Simulation summary

Within HSEsol, AgZnInTe₃ (space group #8) is found to have a unit-cell volume of 373.4 Å³, a number of formula units Z of 2 and a volume per atom of 31.12 Å³.
Within PET-OMat-S (machine-learned potential), Fe₃Pb (space group #225) is found to have a cell volume V of 233.3 Å³ and a number of formula units Z of 4.
Within MACE-MPA-0 (machine-learned potential), TiSnO4 (space group I-4m2) is found to have a volume of the conventional unit cell (Z = 2) of 156.4 Å³.
Within PET-MAD-S 1.6 (machine-learned potential), SnGeC2 (space group P-4m2) is found to have a unit cell volume (4 atoms) of 55.77 Å³ and a volume per atom of 13.94 Å³.
MgCuZn (space group #6) was studied in r²SCAN, where its conventional cell volume equals 88.82 Å³ and its number of formula units Z equals 2.
Within rev-vdW-DF2, molybdomenite (lead selenite) is found to have a cell volume (Z = 2) of 160.0 Å³.
NdScAs (space group I4/mmm) was studied in r²SCAN (remark: doubtful: the cell isn't fully relaxed), where its unit cell volume equals 293.0 Å³ and its number of atoms in the cell equals 12.
CaYO₂ (space group #166) was studied in r²SCAN, where its unit cell volume (hexagonal axes, 12 atoms) equals 164.5 Å³ and its volume per atom equals 13.71 Å³.
Within revPBE, CdCu₃O₄ (space group #221) is found to have a unit-cell volume (Z = 1) of 88.25 Å³ and a volume per atom of 11.03 Å³.
Within PBEsol, Sn₃PbTe₄ (space group #221) is found to have a conventional cell volume of 252.7 Å³, a number of formula units Z of 1 and a volume per atom of 31.59 Å³.
MgAlIO6 (space group P-31c) was studied in r²SCAN, where its conventional cell volume (18 atoms) equals 190.1 Å³ and its volume per atom equals 10.56 Å³.
Nd₂Ga₂Sb (space group #166) was studied in r²SCAN, where its unit cell volume (hexagonal axes, 15 atoms) equals 396.8 Å³.
CaWMoO7 (space group P-1) was studied in r²SCAN, where its unit cell volume (Z = 2) equals 299.6 Å³.
TiCrAs (space group #139) was studied in r²SCAN, where its volume of the unit cell (12 atoms) equals 180.4 Å³ and its volume per atom equals 15.03 Å³.
NaCl-type indium phosphide was studied in revPBE, where its unit cell volume equals 176.8 Å³ and its number of atoms in the cell equals 8.
Within r2SCAN+D3(BJ), Ga₇AlS₈ (space group #156) is found to have a volume of the unit cell of 344.8 Å³, a number of atoms in the cell of 16 and a volume per atom of 21.55 Å³.
Within PET-OMat-S (machine-learned potential), BeAg₂SiSe₄ (space group #82) is found to have a unit cell volume (Z = 2) of 366.2 Å³.
La₅ScIn₂N₂ (space group #139) was studied in LDA, where its unit cell volume equals 476.9 Å³, its number of formula units Z equals 2 and its volume per atom equals 23.85 Å³.
Within PBEsol, ScTlGeCl₆ (space group #149) is found to have a volume of the conventional unit cell (9 atoms) of 262.9 Å³.
Within r2SCAN+rVV10, Au₂TlSb₂ (space group #12) is found to have a unit cell volume of 252.1 Å³ and a number of formula units Z of 2.
Within r2SCANh, Cu₁₆ReB₁₅S₃₂ (space group #81) is found to have a volume of the unit cell (Z = 1) of 916.5 Å³ and a volume per atom of 14.32 Å³.
MgSc₂CSn (space group #123) was studied in PBEsol, where its unit cell volume equals 88.37 Å³, its number of formula units Z equals 1 and its volume per atom equals 17.67 Å³.
BiFeO3 (space group R3c) was studied in PET-OMat-S (machine-learned potential) (remark: not the ground state), where its unit cell volume (hexagonal axes) equals 387.9 Å³ and its number of atoms in the cell equals 30.
Within r2SCAN+U, CaTiV(PO₄)₃ (space group #161) is found to have a volume of the conventional unit cell (hexagonal axes, 108 atoms) of 1385 Å³.